## MgHgSn2P4 [I-4], bands: hse06, direction: fastest, kelvin: 300, field: 100, length: 50
ensemble Monte Carlo (on r2SCAN's valleys corrected by HSE06) results
maximum drift velocity of electrons: 2.09 10⁷ cm/s
field at which electrons reach 90% of their maximum velocity: 9.1 kV/cm
field at the electrons' peak velocity: 13 kV/cm
fall of the electrons' velocity between the field of its maximum and twice that field: 23 %
drift velocity of electrons at 100 kV/cm: 0.88 10⁷ cm/s
mean energy of electrons at 100 kV/cm: 0.711 eV